V4Sr4O11 in Pm was studied in r2SCAN+U and HSE06, where its effective e_33 along the optimum direction equals 1.37 C/m2, its maximum longitudinal piezoelectric strain constant equals 6.7 pC/N, its highest shear-mode piezoelectric charge coefficient equals 9.2 pC/N, its magnitude of the hydrostatic piezoelectric coefficient d_h equals 3.8 pC/N, its effective g_33 along the optimum direction equals 23.1 mV m/N and its highest electromechanical coupling constant K² (thickness mode) equals 2.6 %.

CoNa6Se4 in P63mc was studied in r2SCAN and HSE06, where its effective e_33 along the optimum direction equals 0.46 C/m2, its maximum longitudinal piezoelectric strain constant equals 16.0 pC/N, its highest shear-mode piezoelectric charge coefficient equals 18.8 pC/N, its magnitude of the hydrostatic piezoelectric coefficient d_h equals 4.0 pC/N, its effective g_33 along the optimum direction equals 189 mV m/N and its highest electromechanical coupling constant K² (thickness mode) equals 6.2 %.

CrBi2O6 in Aea2 was studied in r²SCAN, where its effective e_33 along the optimum direction equals 7.07 C/m2, its effective g_33 along the optimum direction equals 80.3 mV m/N, its highest electromechanical coupling constant K² (thickness mode) equals 52.4 %, its maximum thickness-shear-mode (TSM) coupling coefficient k² equals 26.4 % and its highest transverse thin-film piezoelectric coefficient e_31,f equals 8.51 C/m2.

CuAu-ordered GaSb0.5As0.5 in P-4m2 was studied in r2SCAN+rVV10 and r2SCAN, where its effective e_33 along the optimum direction equals 0.31 C/m2, its maximum longitudinal piezoelectric strain constant equals 3.1 pC/N, its highest shear-mode piezoelectric charge coefficient equals 5.4 pC/N, its magnitude of the hydrostatic piezoelectric coefficient d_h equals 0.0 pC/N, its effective g_33 along the optimum direction equals 21.6 mV m/N and its highest electromechanical coupling constant K² (thickness mode) equals 0.5 %.

Within r²SCAN, strontium metasilicate in P212121 is found to have an effective e_33 along the optimum direction of 0.12 C/m2, a maximum longitudinal piezoelectric strain constant of 1.6 pC/N, a highest shear-mode piezoelectric charge coefficient of 4.0 pC/N, a magnitude of the hydrostatic piezoelectric coefficient d_h of 0.0 pC/N, an effective g_33 along the optimum direction of 18.3 mV m/N and a highest electromechanical coupling constant K² (thickness mode) of 0.1 %.

Within r2SCAN and PBEsol+U, HfMnCu2S4 in I-42m is found to have an effective e_33 along the optimum direction of 0.13 C/m2, a maximum longitudinal piezoelectric strain constant of 2.8 pC/N, a highest shear-mode piezoelectric charge coefficient of 4.9 pC/N, a magnitude of the hydrostatic piezoelectric coefficient d_h of 0.0 pC/N, an effective g_33 along the optimum direction of 29.4 mV m/N and a highest electromechanical coupling constant K² (thickness mode) of 0.2 %.

Within r²SCAN, CsCaN3O6 in R3 is found to have an effective e_33 along the optimum direction of 0.09 C/m2, a maximum longitudinal piezoelectric strain constant of 2.6 pC/N, a highest shear-mode piezoelectric charge coefficient of 4.9 pC/N, a magnitude of the hydrostatic piezoelectric coefficient d_h of 0.4 pC/N, an effective g_33 along the optimum direction of 59.0 mV m/N and a highest electromechanical coupling constant K² (thickness mode) of 0.4 %.

genthelvite (Be3Zn4Si3O12S) was studied in r²SCAN, where its effective e_33 along the optimum direction equals 0.08 C/m2, its maximum longitudinal piezoelectric strain constant equals 0.6 pC/N, its highest shear-mode piezoelectric charge coefficient equals 1.0 pC/N, its magnitude of the hydrostatic piezoelectric coefficient d_h equals 0.0 pC/N, its effective g_33 along the optimum direction equals 10.3 mV m/N and its highest electromechanical coupling constant K² (thickness mode) equals 0.0 %.

GaInCa2O5 in Cmc21 was studied in r²SCAN, where its effective e_33 along the optimum direction equals 0.68 C/m2, its maximum longitudinal piezoelectric strain constant equals 5.8 pC/N, its highest shear-mode piezoelectric charge coefficient equals 7.7 pC/N, its magnitude of the hydrostatic piezoelectric coefficient d_h equals 3.3 pC/N, its effective g_33 along the optimum direction equals 53.9 mV m/N and its highest electromechanical coupling constant K² (thickness mode) equals 2.6 %.